Calculated properties

DFT-HSE06 predicts that Cl(O) in Lu2O4 (C2/m) (4i position, fractional coordinates 0.4, 0, 0.55) has a charge-state transition level (+/0) referenced to the VBM of 2.45 eV, a charge-state transition level (+/0) under the CBM of 3.48 eV, a charge-state transition level (0/−) referenced to the VBM of 2.92 eV and a charge-state transition level (0/−) under the CBM of 3.01 eV.
r²SCAN with HSE06 band edges predicts that O(P) in Mg2Si2As3P (C2) has a charge-state transition level (+/0) referenced to the VBM of 0.94 eV, a charge-state transition level (+/0) under the CBM of 0.89 eV, a charge-state transition level (0/−) referenced to the VBM of 1.21 eV and a charge-state transition level (0/−) under the CBM of 0.62 eV.
DFT-HSE06 predicts that a nearest-neighbor O(i)–V(Ge) pair in zinc-blende Si0.5Ge0.5 (long-range-ordered alloy) (remark: the host may rearrange around v_Ge–O_i(-1); v_Ge–O_i(-2) can rearrange into a lower defect; the host may rearrange around v_Ge–O_i(-2); v_Ge–O_i can rearrange into a lower defect) has a charge-state transition level (−/2−) referenced to the VBM of 0.82 eV and a charge-state transition level (−/2−) under the CBM of 0.28 eV.
DFT-HSE06 gives Sc(Hf) in ordered Hf0.5Zr0.5O2 (Pc) (long-range-ordered alloy) (remark: the host may rearrange around Sc_Hf(+1)) a charge-state transition level (+/0) referenced to the VBM of 0.50 eV and a charge-state transition level (+/0) under the CBM of 5.09 eV.
DFT-HSE06 predicts that Sn on Ba's site in BaSnSi3O9 (P-6c2) has a charge-state transition level (0/−) referenced to the VBM of 5.14 eV and a charge-state transition level (0/−) under the CBM of 0.66 eV.
r²SCAN with HSE06 band edges predicts that V(Cd) in SnCd2GeP4 (I-4) (2c position, (x, y, z) = (0, 0.5, 0.25)) (remark: further charges may be stable) has a charge-state transition level (2+/+) referenced to the VBM of 0.41 eV, a charge-state transition level (2+/+) under the CBM of 0.99 eV, a charge-state transition level (+/2−) referenced to the VBM of 0.45 eV and a charge-state transition level (+/2−) under the CBM of 0.94 eV.
DFT-HSE06 gives a vanadium-for-Al substitution in Al3SmPb2O8 (Pn-3m) (remark: further charges may be stable; The perfect crystal gains by a distortion that a defect or a carrier set off in another calculation, so it is probably unstable at 0 K, and these numbers are for the undistorted form; 4f levels left out) a charge-state transition level (2+/+) referenced to the VBM of 1.87 eV, a charge-state transition level (2+/+) under the CBM of 2.21 eV, a charge-state transition level (+/0) referenced to the VBM of 3.02 eV and a charge-state transition level (+/0) under the CBM of 1.05 eV.
r²SCAN+rVV10 with HSE06 band edges gives Te(Sb) in YSbS3 (P2_1/m) (remark: further charges may be stable) a charge-state transition level (+/−) referenced to the VBM of 0.84 eV and a charge-state transition level (+/−) under the CBM of 0.55 eV.
DFT-HSE06 predicts that O on S's site in CaZnOS (P63mc) has a charge-state transition level (0/2−) referenced to the VBM of 3.78 eV and a charge-state transition level (0/2−) under the CBM of 0.26 eV.
r²SCAN+rVV10 with HSE06 band edges gives H(i) in MgSr2As2 (Cmc2_1) a charge-state transition level (+/−) referenced to the VBM of 0.83 eV and a charge-state transition level (+/−) under the CBM of 1.02 eV.
DFT-HSE06 gives Se(i) in ordered Cd0.25Zn0.75Se (P-43m) a charge-state transition level (+/0) referenced to the VBM of 0.44 eV and a charge-state transition level (+/0) under the CBM of 1.66 eV.
PBE0 gives Sr on Hf's site next to Y on Hf's site in HfO2 (Pca21) (remark: the host may rearrange around Sr_Hf–Y_Hf(+1)) a charge-state transition level (+/0) referenced to the VBM of 1.02 eV.
DFT-HSE06 predicts that Cr(Y) in NaYPO4F (C2/m) (remark: further charges may be stable) has a charge-state transition level (2−/3−) referenced to the VBM of 7.11 eV and a charge-state transition level (2−/3−) under the CBM of 0.41 eV.
DD-RSH-CAM predicts that As(i) in monoclinic As2Se3 (remark: further charges may be stable) has a charge-state transition level (3+/2+) referenced to the VBM of 0.45 eV, a charge-state transition level (3+/2+) under the CBM of 1.80 eV, a charge-state transition level (2+/+) referenced to the VBM of 0.54 eV and a charge-state transition level (2+/+) under the CBM of 1.70 eV.
r²SCAN+rVV10 with HSE06 band edges predicts that Sr(Ag) in InAgTeS (Cc) has a charge-state transition level (+/0) referenced to the VBM of 1.14 eV and a charge-state transition level (+/0) under the CBM of 0.01 eV.
r²SCAN+rVV10 with HSE06 band edges predicts that H(i) in InMg2AgSe4 (Cm) (remark: further charges may be stable) has a charge-state transition level (+/−) referenced to the VBM of 1.07 eV and a charge-state transition level (+/−) under the CBM of 0.09 eV.
DFT-HSE06 predicts that Cr(Zn) in ZnBa2O3 (C2/c) has a charge-state transition level (0/−) referenced to the VBM of 3.76 eV, a charge-state transition level (0/−) under the CBM of 0.65 eV, a charge-state transition level (−/2−) referenced to the VBM of 4.12 eV and a charge-state transition level (−/2−) under the CBM of 0.28 eV.
DFT-HSE06 predicts that V(Hf) in Pt4ZrHf2Sb4 (I-42m) (remark: further charges may be stable) has a charge-state transition level (2−/3−) referenced to the VBM of 0.66 eV, a charge-state transition level (2−/3−) under the CBM of 0.81 eV, a charge-state transition level (3−/4−) referenced to the VBM of 0.81 eV and a charge-state transition level (3−/4−) under the CBM of 0.65 eV.
DFT-HSE06 predicts that H(i) in zinc-blende AlSb has a charge-state transition level (+/−) referenced to the VBM of 0.75 eV and a charge-state transition level (+/−) under the CBM of 1.01 eV.
r²SCAN+rVV10 with HSE06 band edges gives In(i) in chalcopyrite InAgTe2 a charge-state transition level (+/0) referenced to the VBM of 0.98 eV and a charge-state transition level (+/0) under the CBM of 0.01 eV.
r²SCAN with HSE06 band edges predicts that C(O) in Zn3O9S2 (P2_1/m) (Wyckoff 2e, x = 0.63, y = 0.25, z = 0.26) has a charge-state transition level (−/2−) referenced to the VBM of 4.24 eV and a charge-state transition level (−/2−) under the CBM of 1.38 eV.
DFT-HSE06 gives interstitial Hf in Hf7ZrO16 (P-1) (remark: further charges may be stable) a charge-state transition level (+/0) referenced to the VBM of 4.68 eV and a charge-state transition level (+/0) under the CBM of 0.90 eV.
DFT-HSE06 gives V(Hf) in Hf2N2S (P-3m1) a charge-state transition level (3−/4−) referenced to the VBM of 0.82 eV and a charge-state transition level (3−/4−) under the CBM of 0.95 eV.
DFT-HSE06 predicts that Mg(In) in orthorhombic perovskite InLaO3 has a charge-state transition level (+/−) referenced to the VBM of 0.65 eV and a charge-state transition level (+/−) under the CBM of 3.65 eV.